Task: estimate the r2SCAN+D4 result for CaMgZn2In (space group I-4m2).
Answer: cell volume 219.0 Å³, number of formula units Z 2 and volume per atom 21.90 Å³

Q: What does r2SCAN+U give for Mg2Ni(SeO3)2Cl2 (space group No. 12)?
A: The cell volume (Z = 2) is 385.3 Å³ and the volume per atom is 14.82 Å³.

Task: estimate the DFT-PBEsol result for LaYBiTe (space group No. 8).
Answer: cell volume (Z = 2) 252.3 Å³

Task: estimate the rev-vdW-DF2 result for AlB3N2P2 (space group Cm).
Answer: cell volume 196.2 Å³ and number of formula units Z 2

Task: estimate the DFT (r2SCAN) result for Ba2Sn2TeS3 (space group No. 7).
Answer: cell volume 512.6 Å³, number of formula units Z 2 and volume per atom 32.04 Å³

Q: What does DFT (r2SCAN) give for Ca2YPaO6 (space group No. 146)?
A: The cell volume (hexagonal axes) is 445.8 Å³ and the number of atoms in the cell is 30.

Task: estimate the BLYP result for IrPtSi (space group F-43m).
Answer: cell volume 192.6 Å³ and number of atoms in the cell 12

Q: What does SevenNet-0 (machine-learned potential) give for Mg7ZnGe4 (space group No. 215)?
A: The cell volume is 257.3 Å³ and the number of formula units Z is 1.

Q: What does DFT (r2SCAN) give for Sc4Ge3 (space group No. 220)?
A: The cell volume (28 atoms) is 562.8 Å³.

Task: estimate the DFT (r2SCAN) result for BiNBr3 (space group F222).
Answer: cell volume 3310 Å³ and number of formula units Z 16

Q: What does DFT (r2SCAN) give for SrPtSb (space group No. 194)?
A: The cell volume (6 atoms) is 162.7 Å³ and the volume per atom is 27.12 Å³.

Q: What does TPSS give for AgSn (space group No. 221)?
A: The cell volume (Z = 1) is 43.59 Å³.